First-principles data

We ran r2SCAN+rVV10 shifted to the HSE06 gap on CsNbSBr4 (space group C2, no. 5) and found that its refractive index at 589 nm at 46° to the c axis is 2.22, its refractive index at 589 nm in a direction 26° from the a axis is 2.29 and its refractive index along the b axis at 589 nm is 2.35.

We ran r2SCAN+rVV10 on C8H20Cl4N2Pb (space group P21/c) and found that its principal EFG component Vzz at the N site is 1.49 ×10²¹ V/m², its asymmetry parameter η of the N EFG tensor is 0.42, its magnitude of the N quadrupole coupling constant is 0.734 MHz, its max. NQR freq. (N) is 0.628 MHz, its principal EFG component Vzz at the Pb site is -10.7 ×10²¹ V/m² and its asymmetry parameter η of the Pb EFG tensor is 0.11.

We ran r²SCAN on Eu3Ag2In9 (space group Immm) and found that its per-atom electron population of the occupied In(5s) states is 1.0, its indium 5s band centre (filled states only, Fermi level at zero) is -6.00 eV, its per-atom electron population of the occupied In(5p) states is 2.1 and its indium 5p band centre (filled states only, Fermi level at zero) is -2.94 eV.

When the Y-Cu-Al compound Y4CuAl3 (space group P4/mmm, no. 123) is calculated with r²SCAN, the volume is 22.8 Å³/atom.

We ran r²SCAN on RbRhTeO6 (space group P312, no. 149) and found that its formation energy is -1.12 eV atom⁻¹.

When GeZr4S3Se7 (space group P3m1, no. 156) is calculated with DFT-LDA (remark: doubtful: it includes the strain energy of another functional's geometry), the formation energy is -1.19 eV atom⁻¹.

When the barium boride BaB6 (space group Pm-3m, no. 221) is calculated with HSE06+D3, the formation energy is -0.52 eV atom⁻¹. Experimentally, it has a formation enthalpy of -79.6 kcal/mol (298 K).

When B on Si's site next to interstitial H in Si2N2O (space group Cmc21) is calculated with r²SCAN (remark: B_Si–H_i(-2) is lower with its parts further apart), the binding energy ((B(Si)-H(i)) (q = -2) from B(Si) (q = -1) + H(i) (q = -1), positive if bound) is -0.66 eV.

We ran r²SCAN on Nb3VW4 (space group P4/mmm) and found that its average Bader charge of Nb is 0.66 e, its average Bader charge of V is 0.76 e and its average Bader charge of W is -0.69 e.

When BaZn3In2O7 (space group P63mc) is calculated with r²SCAN, the magnitude of the Zn quadrupole coupling constant is 12.3 MHz and the max. NQR freq. (Zn) is 3.29 MHz.

We ran r2SCAN+rVV10 on C14H10O4 (space group P2/c, no. 13) and found that its volume is 9.3 Å³/atom.

When the Y-Rh-Sn compound YRh3Sn2 (space group P6/mmm, no. 191) is calculated with r²SCAN, the CIELAB lightness L* is 75, the CIELAB a* is 12, the CIELAB yellow-blue coordinate b* is -1 and the chroma (C*ab) is 12.

We ran r²SCAN on the lanthanum zinc nitride LaZn3N3 (space group P6_3/mmc, no. 194) and found that its average frequency weighted by the La partial VDOS is 141 cm⁻¹, its average frequency weighted by the Zn partial VDOS is 158 cm⁻¹ and its average frequency weighted by the N partial VDOS is 427 cm⁻¹.

When Sc2SSe2 (space group Immm, no. 71) is calculated with DFT-LDA, the lowest zone-center optical phonon frequency (negative if imaginary) is 111.2 cm⁻¹.

When the cesium nickel hydride Cs2NiH6 (space group Fm-3m, no. 225) is calculated with HSE, the theoretical smallest valence-to-conduction band separation at the same k-point is 4.50 eV and the theoretical band gap including spin-orbit coupling is 4.42 eV.

We ran r²SCAN on the α-FeSi2–InAs(001) interface and found that its interfacial energy γ is 1.97 J/m^2.

We ran r²SCAN on Ga5O7(OH) (space group P6_3mc, no. 186) (300 K) and found that its single-grain lattice thermal conductivity κl (a axis, 100 nm grain) is 4.9 W m⁻¹ K⁻¹, its b-axis lattice thermal conductivity of a single 100 nm grain is 4.9 W m⁻¹ K⁻¹ and its κL along c in a single 100 nm grain is 3.6 W m⁻¹ K⁻¹.

When La2NiCoO6 (space group R-3) is calculated with HSE, the ε∞ is 8.01, the n is 2.83, the double refraction is 0.020, the optical reflectivity at photon energies below Eg is 0.228 and the electronic polarizability is 19.2 Å³ per formula unit.

We ran r2SCAN+rVV10 on melt-quenched amorphous Si5B28C67 (density 2.778 g/cm³) (remark: a learned potential made the glass) and found that its p is 7.8 GPa.

We ran HISS on SrMnF5 (space group C2/c) (remark: not the ground state; doubtful) and found that its theoretical widest band gap in the vicinity of the Fermi level is 4.494 eV.

We ran r²SCAN on TlMnCrSe3 (space group P21/m) and found that its average Bader charge of Tl is 0.61 e, its average Bader charge of Mn is 0.99 e, its average Bader charge of Cr is 1.24 e and its average Bader charge of Se is -0.95 e.

We ran r2SCAN+rVV10 on C10H12N2O5S (space group P2_1, no. 4) and found that its average Bader charge of C is 0.32 e, its average Bader charge of H is 0.24 e, its average Bader charge of O is -1.31 e, its average Bader charge of N is -1.35 e and its average Bader charge of S is 3.15 e.

When the Zr-In-Ga compound Zr6In5Ga (space group Immm, no. 71) is calculated with r²SCAN, the per-atom electron population of the occupied Ga(4s) states is 1.1, the gallium 4s band centre (filled states only, Fermi level at zero) is -6.58 eV, the per-atom electron population of the occupied Ga(4p) states is 2.3 and the gallium 4p band centre (filled states only, Fermi level at zero) is -2.59 eV.

When As incorporated on the Si sublattice (As(Si)) in La2Si2O7 (space group C2/m, no. 12) is calculated with r2SCAN with HSE06 band edges, the photoluminescence linewidth at 300 K for recombination of a conduction-band electron with the defect in charge state 0 is 0.87 eV.

When hexagonal BaVSe3 (space group P6_3/mmc, no. 194) is calculated with r²SCAN (remark: has imaginary modes), the largest imaginary phonon frequency is -68 cm⁻¹ and the highest lattice vibrational frequency is 327 cm⁻¹.

When the lanthanum rhodium zinc boride La2Rh5ZnB2 (space group P4/mbm, no. 127) is calculated with r²SCAN, the volume is 15.2 Å³/atom.

We ran r2SCAN with HSE06's shift on melt-quenched amorphous Sb18Te82 and found that its RI at 1550 nm is 4.996.

When the strontium gold oxide SrAu2O4 (space group I4_1/a, no. 88) is calculated with r²SCAN, the specific heat capacity at 300 K is 0.256 J/g·K.

We ran r²SCAN on the lanthanum molybdenum carbide La2MoC2 (space group P4_2/mnm, no. 136) and found that its unscreened Drude plasma frequency ħω_p is 2.30 eV, its minimum principal-axis bare plasma energy ħω_p,min is 0.99 eV, its lowest plasmon frequency is 14.14 eV, its solar-weighted absorptance of an optically thick sample is 47 %, its light transmittance τv of a 10 nm layer is 24 % and its hyperbolic window width is 0.00 eV.

When Si on Ga's site next to a vacancy of P in zinc-blende GaP (space group F-43m) is calculated with HSE (remark: Si_Ga–v_P can rearrange into a lower defect; v_P can rearrange into a lower defect), the binding energy (p-type limit, EF = Ev, positive if bound) is -0.60 eV, the binding energy (EF = Ev + Eg/2, positive if bound) is 0.31 eV and the binding energy (neutral defects, positive if bound) is 1.62 eV.

When the silver americium sulfide Ag3AmS3 (space group R-3, no. 148) is calculated with r²SCAN, the per-atom electron population of the occupied Ag(4d) states is 9.8, the silver 4d band centre (filled states only, Fermi level at zero) is -3.96 eV, the per-atom electron population of the occupied Am(6d) states is 2.0, the per-atom electron population of the occupied Am(5f) states is 6.5, the americium 5f band centre (filled states only, Fermi level at zero) is -0.70 eV and the per-atom electron population of the occupied S(3p) states is 4.7.

When the (100) facet of W-Fe-Ni compound WFe2Ni (space group I-4m2, no. 119) (7.2 Å thick layer) is calculated with HSE, the electronic density of states near the Fermi level (within about 0.2 eV) is 0.351 states/eV per atom, the spin polarization near the Fermi level is -30.63 % and the maximum local spin moment is 3.329 μ_B.